Within r2SCAN+rVV10, SrCaMgSbAs (No. 36) is found to have a conventional cell volume (Z = 4) of 589.0 Å³. Within optB88-vdW, Ca4GeTe5 (I4) is found to have a cell volume of 634.1 Å³ and a number of atoms in the cell of 20.